{"compound": "beta-WLa2O6(100) surface", "system": "top layer half a layer of La4O2, then 4 O, from the bulk band edges", "method": "r²SCAN", "surface electron affinity [eV]": 2.02}
{"compound": "LiPN2", "space_group": "I-42d", "system": "(001) surface, ending in half a plane of N over LiP, from the bulk band edges", "method": "HSE", "surface electron affinity [eV]": 2.13}
{"compound": "MgSe (magnesium selenide)", "space_group": "R3m", "system": "(01-12) face, top layer half a layer of Mg, then Se, from the bulk band edges", "method": "HSE", "surface electron affinity [eV]": 3.96}
{"compound": "Al3O3N(110) surface", "space_group": "Pnma", "system": "top layer half a layer of Al, then Al2O3N and Al, from the bulk band edges", "method": "r²SCAN", "surface electron affinity [eV]": 0.62}
{"compound": "corundum-type gallium sesquioxide(10-11) surface", "system": "top layer O, then Ga, from the bulk band edges", "method": "r²SCAN", "surface electron affinity [eV]": 4.80, "experimental value": "Ga2O3 (C2/m): surface electron affinity 4 eV (approximate)"}
{"compound": "AlAgTeSe(110) surface", "space_group": "I2_12_12_1", "system": "top layer Se, then AgAl, from the bulk band edges", "method": "HSE", "surface electron affinity [eV]": 4.01}
{"compound": "ZnGeN2", "space_group": "I-42d", "system": "(101) surface, ending in half a plane of N over Zn, from the bulk band edges", "method": "HSE", "surface electron affinity [eV]": 3.57}
{"compound": "MoLaBa2O6(11-1) surface", "space_group": "C2/m", "system": "top layer O, then LaMoO2, from the bulk band edges", "method": "HSE", "surface electron affinity [eV]": 2.53}
{"compound": "Bi5AgBa8(100) surface", "space_group": "I-4", "system": "top layer half a layer of AgBi, then 2 Ba, from the bulk band edges", "method": "HSE", "surface electron affinity [eV]": 2.41}
{"compound": "HgCdTe2", "space_group": "Pmn21", "system": "(010) surface, ending in CdTe over CdTe, from the bulk band edges", "method": "r²SCAN+rVV10", "surface electron affinity [eV]": 5.00}
{"compound": "InSbP4O14(010) surface", "space_group": "Pna2_1", "system": "top layer O, then O and PO, from the bulk band edges", "method": "r²SCAN", "surface electron affinity [eV]": 6.10}
{"compound": "SiNF(010) surface", "space_group": "Pmn2_1", "system": "top layer F, then Si, from the bulk band edges", "method": "HSE", "surface electron affinity [eV]": 2.40}
{"compound": "half-Heusler NiScSb(110) surface", "system": "top layer NiScSb, then NiScSb, from the bulk band edges", "method": "HSE", "surface electron affinity [eV]": 3.54}
{"compound": "CdTlSbBr6(11-20) surface", "space_group": "P312", "system": "3.6 Å film", "method": "HLE16", "surface electron affinity [eV]": 5.66}
{"compound": "HfS2 (hafnium(IV) sulfide)", "space_group": "R-3m", "system": "atomically thin sheet, 4 layers", "method": "HSE06+D3", "surface electron affinity [eV]": 5.03}
{"compound": "C9H11Cu2N15(001) surface", "space_group": "P-1", "system": "top layer HN, then N, from the bulk band edges", "method": "r²SCAN+rVV10", "surface electron affinity [eV]": 4.77}